DFT results

| crystal | symmetry | method | logarithmic derivative of the magnetic moment with respect to volume | bulk modulus −V(∂P/∂V) [GPa] |
|---|---|---|---|---|
| Rh$_{2}$CrGe | I4/mmm, no. 139 | DFT (r2SCAN) | 0.96 | 212 |
| Fe$_{3}$Pt$_{7}$ | C2/m, no. 12 | DFT (r2SCAN) | 0.36 | 233 |
| YMnGa$_{6}$ | P4/mmm, no. 123 | DFT (r2SCAN) | 1.10 | 80.2 |
| NbCoPd | Cmcm, no. 63 | DFT (r2SCAN) | 2.04 | 190 |